First-principles data

DFT-HSE06 run on tetragonal Sr2PdAg (P4/mmm) finished: lowest q = 0 optical phonon frequency ν_opt (minus sign if imaginary) = 58.66 cm-1
r2SCAN+rVV10 shifted to the HSE06 gap run on trigonal TlAgBaCl6 (P312) finished: index of refraction at 589 nm for light polarized perpendicular to the c-axis = 1.90, RI at 589 nm (along c) = 1.87